Calculations on ordered HgS0.2Te0.8 [Imm2] (+1% biaxial strain in the (010) plane) with PBEsol yield an E_strained − E_unstrained of 1.413 meV atom⁻¹ and a direction-averaged in-plane stress σip (positive for tension) of 0.694 GPa.